KTl2VCl6 in #148 was studied in HSE06, where its theoretical Eg equals 2.77 eV. SrCuGe in #109 was studied in HSEsol, where its theoretical Eg equals 0.00 eV. Fe2Pd3 in #63 (moments alternating up-down-up-down) was studied in LDA, where its theoretical Eg equals 0.00 eV. Within HSE06, SrAuSb in I41md is found to have a theoretical Eg of 0.00 eV. C20H18 in C2 was studied in HSE06+D3(BJ), where its theoretical Eg equals 3.84 eV. Within PBEsol, Al3P2As in #115 (P = 3 GPa) is found to have a theoretical Eg of 1.22 eV. Within HSE06, La4Sn3 in R-3 (on the lattice of La4Zn3) is found to have a theoretical Eg of 0.00 eV. Within r²SCAN, HfRh2Pt8 in #12 is found to have a theoretical Eg of 0.00 eV. Zr3ZnIn2 in P4/mmm was studied in HSE06, where its theoretical Eg equals 0.00 eV. Experiment gives CaO (Fm-3m) a band gap of 7.0 eV (NaCl type, approximate value). rock-salt CaO in Fm-3m was studied in r²SCAN, where its theoretical Eg equals 4.20 eV. Within r²SCAN, Ca3EuTi4O12 in #6 is found to have a theoretical Eg of 0.00 eV. SrCdSn2Cl8 in P-1 was studied in r2SCAN+rVV10, where its theoretical Eg equals 3.20 eV.